Simulation summary

## ScY2 [I4/mmm]
r2SCAN results
wavelength (dip in reflectance): 390 nm
reflectance (dip in reflectance): 44 %

## Ge4IrRh3Sr2 [P-4m2]
r2SCAN results
wavelength (dip in reflectance): 530 nm
reflectance (dip in reflectance): 41 %

## HfZnGa [P-6m2]
r2SCAN results
wavelength (dip in reflectance): 400 nm
reflectance (dip in reflectance): 44 %

## Ag3Al4Ca2Zn [P-4m2]
r2SCAN results
wavelength (dip in reflectance): 410 nm
reflectance (dip in reflectance): 44 %

## D03 Fe3Ga
r2SCAN results
wavelength (dip in reflectance): 430 nm
reflectance (dip in reflectance): 46 %

## Ag3Al4SiSr2 [P-4m2]
r2SCAN results
wavelength (dip in reflectance): 460 nm
reflectance (dip in reflectance): 49 %

## Al3CZr5 [P6_3/mcm]
r2SCAN results
wavelength (dip in reflectance): 550 nm
reflectance (dip in reflectance): 50 %

## IrAl2 [Pnma]
r2SCAN results
wavelength (dip in reflectance): 460 nm
reflectance (dip in reflectance): 39 %

## Sc2IrCu [P4/mmm]
r2SCAN results
wavelength (dip in reflectance): 460 nm
reflectance (dip in reflectance): 36 %

## Ca2LaIr2 [Immm]
r2SCAN results
wavelength (dip in reflectance): 670 nm
reflectance (dip in reflectance): 48 %

## Ti3Rh2IrGa3 [P-62m]
r2SCAN results
wavelength (dip in reflectance): 480 nm
reflectance (dip in reflectance): 47 %

## Ga2Ir2Li2TiZn [P-4m2]
r2SCAN results
wavelength (dip in reflectance): 690 nm
reflectance (dip in reflectance): 42 %

## Al2CaZn5 [Immm]
r2SCAN results
wavelength (dip in reflectance): 630 nm
reflectance (dip in reflectance): 57 %

## Sc3Hf2TiN6 [C2/m]
r2SCAN results
wavelength (dip in reflectance): 500 nm
reflectance (dip in reflectance): 5 %

## AgBaPdSb2 [P4/nmm]
r²SCAN+rVV10 results
wavelength (dip in reflectance): 510 nm
reflectance (dip in reflectance): 34 %

## Sc3HfGeSi7 [Pmm2]
r2SCAN results
wavelength (dip in reflectance): 460 nm
reflectance (dip in reflectance): 48 %

## Zr2Pt3 [Cmcm]
r2SCAN results
wavelength (dip in reflectance): 670 nm
reflectance (dip in reflectance): 38 %

## As4Mg3Ni4 [Immm]
r2SCAN results
wavelength (dip in reflectance): 460 nm
reflectance (dip in reflectance): 39 %

## C15 TiFe2 [Fd-3m]
r2SCAN results
wavelength (dip in reflectance): 420 nm
reflectance (dip in reflectance): 50 %